DFT results

CdSb₂Se₄ (C2/m, no. 12), gap: HSE06, wavelength: 589, thickness: 500 by r²SCAN with independent particles and HSE06's gap => difference in optical absorption threshold between polarizations 0.26 eV, optical absorption coefficient α at 589 nm 10.06 per μm, maximum theoretical power conversion efficiency (PCE) of a solar absorber layer 500 nm thick 23.1 %, ε∞ (IPA) 11.26
potassium stannate (K₂SnO₃) (Pnma, no. 62), gap: HSE06, wavelength: 589, thickness: 500 by r²SCAN with independent particles and HSE06's gap => difference in optical absorption threshold between polarizations 0.42 eV, optical absorption coefficient α at 589 nm 0.00 per μm, maximum theoretical power conversion efficiency (PCE) of a solar absorber layer 500 nm thick 0.0 %, ε∞ (IPA) 2.91, V-number 31.1